{"formula": "MgPPt5", "sg": "P4/mmm", "xc": "r2SCAN meta-GGA", "density [g/cm³]": 16.11, "energy above competing phases [meV/atom]": -76, "cohesive energy [eV/atom]": 5.41, "states at Fermi level [per eV per atom]": 0.38}